Simulation summary

DFT-PBE run on ScRhTe in #62 finished: cell volume = 237.2 Å³, number of formula units Z = 4
PET-MAD-S 1.6 (machine-learned potential) run on CsCl-type ZnAg finished: cell volume (2 atoms) = 31.13 Å³
DFT-r2SCAN run on MgZn2O3 in #44 finished: cell volume (12 atoms) = 142.0 Å³, volume per atom = 11.83 Å³
r2SCAN+rVV10 run on Nd2GeSe in P4/mmm finished: cell volume (4 atoms) = 108.6 Å³
PET-OMat-S (machine-learned potential) run on NiPdCu2In2 in P-6m2 finished: cell volume = 93.98 Å³, number of atoms in the cell = 6
PET-OMat-S (machine-learned potential) run on Zr10Al7 in P-31m finished: cell volume (17 atoms) = 349.4 Å³, volume per atom = 20.55 Å³
PET-OMATPES (a learned potential that was trained on r2SCAN), at its own relaxed structure and not DFT's run on HfAu in P4/nmm finished: cell volume = 76.72 Å³, number of atoms in the cell = 4, volume per atom = 19.18 Å³
DFT-HSE06 run on FeCo3Ga4 in #123 (remark: doubtful: the cell isn't fully relaxed) finished: cell volume = 102.2 Å³, number of formula units Z = 1